r2SCAN with HSE06 band edges predicts that a substitutional F impurity at the S site (F(S)) in HgS₃Zn₂ (Fdd2, #43) (site 16b at 0.02 0.42 0.62) has a zero phonon line (hole capture at charge -1) of 1.13 eV, a relaxation energy (hole capture at charge -1) of 0.50 eV, a mean phonon energy (hole capture at charge -1) of 19 meV, a lower bound on the Huang Rhys factor (hole capture at charge -1) of 26.1, a classical barrier to nonradiative capture (hole capture at charge -1) of 0.20 eV and an emission peak if radiative (hole capture at charge -1) of 0.63 eV. r2SCAN with HSE06 band edges predicts that a substitutional N impurity at the O site (N(O)) in hexagonal delafossite CuO₂Sc (remark: further charges may be stable) has a zero phonon line (electron capture at charge 0) of 2.86 eV, a relaxation energy (electron capture at charge 0) of 0.46 eV, a mean phonon energy (electron capture at charge 0) of 69 meV, a lower bound on the Huang Rhys factor (electron capture at charge 0) of 6.7, a classical barrier to nonradiative capture (electron capture at charge 0) of 3.11 eV and an emission peak if radiative (electron capture at charge 0) of 2.40 eV. r2SCAN with HSE06 band edges predicts that a substitutional C impurity at the P site (C(P)) in pseudocubic P₄Si₃ (P-43m, #215) has a zero phonon line (hole capture at charge -1) of 0.61 eV, a relaxation energy (hole capture at charge -1) of 0.18 eV, a mean phonon energy (hole capture at charge -1) of 43 meV, a lower bound on the Huang Rhys factor (hole capture at charge -1) of 4.2, a classical barrier to nonradiative capture (hole capture at charge -1) of 0.26 eV and an emission peak if radiative (hole capture at charge -1) of 0.43 eV. r2SCAN with HSE06 band edges predicts that Al on Mg's site in Mg2Pt3O8 (C2/m) has a zero phonon line (hole capture at charge 0) of 1.90 eV.